At the PET-OMat-S (machine-learned potential) level, ordered TiAuAl₀.₅Ga₀.₅ (P4̄m2) shows an elastic constant C44 of 66.96 GPa, a Poisson's ratio (Hill) of 0.298, an aggregate compressional wave velocity VP of 4.647 km/s, a shear sound speed (polycrystalline) of 2.494 km/s and a Debye temperature from elastic wave velocities of 311.2 K.
According to r2SCAN+U, PuO₂(SO₄) (P2₁/c) has a magnetization of 0.18 T.
At the r²SCAN level, ZrIr(111) (Pm3̄m) (top layer half a layer of Zr, then Ir) shows an azimuthally averaged tensile surface stress of 2.2 N/m.
According to HSE, SrIn2 (I41/amd) has an average volume per atom of 33 Å³ per atom.
At the r2SCAN with spin–orbit coupling level, electron carriers in fluorite-type PbF₂ shows a Seebeck coefficient (1e+18 cm⁻³ doping, 300 K) of -605 μV K⁻¹, a Seebeck coefficient (1e+19 cm⁻³ doping, 300 K) of -407 μV K⁻¹, a Seebeck coefficient (1e+20 cm⁻³ doping, 300 K) of -214 μV K⁻¹ and a Seebeck coefficient (1e+21 cm⁻³ doping, 300 K) of -65 μV K⁻¹.
According to r2SCAN+rVV10, FrRbTl₂Cl₈ (I4̄) has an E above hull of 42 meV/atom, a calculated density of 4.05 g/cm3 and a heat of formation with spin-orbit effects included of -1.406 eV/atom.
At the HSE level, Ag2PtF8 (C2/m) shows a calculated energy band gap of 2.0 eV.
According to r²SCAN, ThFeAsN(102) (P4/nmm) has a VBM depth below vacuum of 3.9 eV.
According to r²SCAN, Sn(AsO₄)F (Pnma) has a Sn phonon band center of 214 cm-1, an As phonon band center of 339 cm-1, an O phonon band center of 468 cm-1 and a F phonon band center of 299 cm-1.
At the BEEF-vdW level, Sc₄Pt₄BiSb₃ (P4̄3m) shows an enthalpy of formation of -1.0 eV/atom.
At the r²SCAN level, tetragonal KH₂PO₄ shows an electron band mass of 0.52 m_e.
According to r2SCAN with hybrid band edges, the a-Ta₀.₈Al₀.₂O₂.₃/SiGe₃ heterojunction (remark: a learned potential made the glass; this method failed its lab check) has a CBO (Ta₀.₈Al₀.₂O₂.₃ − SiGe₃) of 1.413 eV and a VBO (SiGe₃ − Ta₀.₈Al₀.₂O₂.₃) of 3.435 eV.
According to r2SCAN+rVV10, ordered CuGaTe₁.₅S₀.₅ (C2) (at 300 kelvin) has a 50% quantile of the κL-weighted phonon frequency distribution for a 100 nm grain size of 48 cm-1 and a 90% quantile of the κL-weighted phonon frequency distribution for a 100 nm grain size of 90 cm-1.
According to r²SCAN, MgZn₂WO₆ (R3) (remark: signs depend on the cell's orientation) has a piezoelectric strain coefficient d11 of -2.4 pC/N, a piezoelectric strain coefficient d14 of 1.4 pC/N, a piezoelectric strain coefficient d15 of -9.8 pC/N, a piezoelectric strain coefficient d22 of -0.7 pC/N, a piezoelectric strain coefficient d31 of 3.0 pC/N and a piezoelectric strain coefficient d33 of -8.9 pC/N.
According to r²SCAN, Ba₂Au₃InGe₄ (P4̄m2) has a ρλ along the worst axis of 49.5 ×10⁻¹⁶ Ω m².
At the r2SCAN+rVV10 level, Na2TeBr6 (R-3) shows an effective hole mass parallel to the ab plane of 8.2 m_e and an effective hole mass along the crystallographic c axis of 5.8 m_e.
At the r²SCAN level, CaNiGe₂Si (I4mm) shows an enthalpy of formation of -0.4 eV/atom.
At the r²SCAN level, MgGa₃Al (Cmce) shows an electron occupation of the 4s subshell per gallium atom of 1.2, a centroid of the occupied Ga 4s PDOS (EF = 0) of -5.87 eV, an electron occupation of the 4p subshell per gallium atom of 2.2, a centroid of the occupied Ga 4p PDOS (EF = 0) of -3.70 eV, an electron occupation of the 3p subshell per aluminum atom of 2.1 and a centroid of the occupied Al 3p PDOS (EF = 0) of -4.16 eV.
According to HSE, the (10-11) surface of CaCu2S2 (P-3m1) (ending in Cu over S, from the bulk band edges) has a VBM depth below vacuum of 4.5 eV.
At the r2SCAN+rVV10 level, Co₃AuSb₁₂ (R3̄) shows an electron occupation of the 5p subshell per antimony atom of 3.3 and a centroid of the occupied Sb 5p PDOS (EF = 0) of -3.72 eV.
At the r²SCAN level, V₁₂IrSn₃ (Pmmm) shows an avg. Bader charge (V) of 0.51 e, an avg. Bader charge (Ir) of -2.38 e and an avg. Bader charge (Sn) of -1.24 e.
According to r2SCAN+rVV10 and r2SCAN, Y₄OsBr₄ (C2/c) has a wavenumber ν̃ of the most intense IR line of 142 cm-1, an intensity of the strongest IR band of 605 km/mol, a total IR intensity of 1838 km/mol and a maximum polar-mode LO frequency ωLO of 212 cm-1.
According to r2SCAN+rVV10, Rb₂SrMgBi₂ (Pmc2₁) has an E above hull of 18 meV/atom, a cohesive energy of 2.48 eV/atom, a calculated density of 5.26 g/cm3 and a heat of formation with spin-orbit effects included of -0.713 eV/atom.
At the r²SCAN level, Y2TiPt3Al4 (P-4m2) shows a calculated density of 8.18 g/cm3.
According to r²SCAN, Ca₅Ni₃ (C2/m) has a shear modulus of 10 GPa and a tensile modulus of 27 GPa.
At the r²SCAN level, Sm₂RhAg(111) (Fm3̄m) shows a work function Φ of 3.0 eV.
According to r²SCAN, perovskite CaSnO₃ has an electron band mass of 0.42 m_e.
At the r²SCAN level, MgRh4CuGa2 (P4/mmm) shows an unscreened free-electron (Drude) plasma energy of 5.16 eV, a minimum unscreened ħω_p over polarizations of 4.76 eV, a lowest volume plasmon energy Ep of 18.82 eV, a plasmonic quality factor −ε1/ε2 at 633 nm of 0.03, a solar absorptance αs (opaque) of 40 % and a visible light transmittance of a 10 nm film of 27 %.
According to r²SCAN, Ba₂Zn₃SnGe₄ (P4̄m2) has an enthalpy of formation of -0.4 eV/atom.
According to r²SCAN, Ni₈SiB₂ (C2/m) has a 46 component of the elastic stiffness tensor in Voigt notation of -24.6 GPa.
At the r2SCAN+rVV10 with HSE06 band edges level, a N_S center in Mg₂CdSeS₂ (Cmc2₁) shows a (0/-1) acceptor level above the valence band of 0.87 eV and a (0/-1) acceptor level below the conduction band of 2.57 eV.
According to rev-vdW-DF2, ordered Ga₀.₈Al₀.₂As₀.₂P₀.₈ (R3m) has a hole conductivity effective mass (directional harmonic mean) of 0.206 m_e.